We ran PBEsol+DMFT at 600 K on Ti3CN2 (P-3m1, trigonal) (double counting: following, bands: pbesol, kelvin: 600) and found that its magnetic-ion PDOS normalized to the total DOS at the poorer DMFT gap edge (0 when the gap is absent or determined by a wide band) is 0.00 %.